Formula & Symmetry & Method & Result \\
\hline
η-Hf$_{3}$N$_{2}$ & - & PBEsol & unit cell volume (hexagonal axes, Z = 3) 204.1 Å³ \\
zinc cadmium selenide Zn$_{3}$CdSe$_{4}$ & Amm2 & HSE06 & unit cell volume 412.9 Å³; number of formula units Z 2 \\
Sr$_{2}$Pt$_{2}$SiGe$_{5}$ & Amm2 & MACE-MPA-0 (machine-learned potential) & unit cell volume 414.5 Å³; number of atoms in the cell 20 \\
CoSbS$_{2}$Te$_{2}$ & P$\bar{6}$m2 & PBEsol & unit cell volume 127.3 Å³; number of atoms in the cell 6 \\
Ni$_{2}$ZrCN$_{4}$ & Pmm2 & r2SCAN+rVV10 & unit cell volume (Z = 10) 1181 Å³ \\
Ga$_{3}$SiCN$_{3}$ & Pm & r2SCAN & unit cell volume (Z = 1) 88.48 Å³ \\
intermetallic Sc$_{3}$Rh$_{3}$Ga$_{8}$ & Immm & r2SCAN & unit cell volume (28 atoms) 467.3 Å³; volume per atom 16.69 Å³ \\
LiPSe$_{2}$ & C2/m & PBE & unit cell volume 350.8 Å³; number of atoms in the cell 16 \\
MgAgAlTe3 & Cm & PBEsol & unit cell volume 373.5 Å³; number of formula units Z 2 \\
La$_{2}$ZnSiO$_{6}$ & P$\bar{1}$ & PBEsol & unit cell volume 279.0 Å³; number of formula units Z 2; volume per atom 13.95 Å³ \\
intermetallic Ta$_{2}$Pt$_{3}$ & Fmmm & r2SCAN+SOC & unit cell volume (20 atoms) 319.3 Å³ \\
manganese cobalt nitride MnCo$_{3}$N & Pm$\bar{3}$m & PBE & unit cell volume (5 atoms) 53.15 Å³ \\